Calculated properties

Q: What does DFT-r2SCAN give for trigonal YCuTe₂ [P3m1, No. 156]?
A: The unit cell volume is 112.9 Å³ and the number of atoms in the cell is 4.

Task: estimate the r2SCAN0 result for LiNbO3-type ZnSnO₃ [R3c, No. 161].
Answer: unit cell volume (hexagonal axes) 331.7 Å³ and number of formula units Z 6

Q: What does r2SCAN+rVV10 give for cubic (SF₃)(BF₄) [P2₁3, No. 198]?
A: The unit cell volume (36 atoms) is 671.4 Å³.

Q: What does DFT-r2SCAN give for tetragonal Ba₄Sr₁₅Mg [P4/mmm, No. 123]?
A: The unit cell volume is 1128 Å³, the number of formula units Z is 1 and the volume per atom is 56.41 Å³.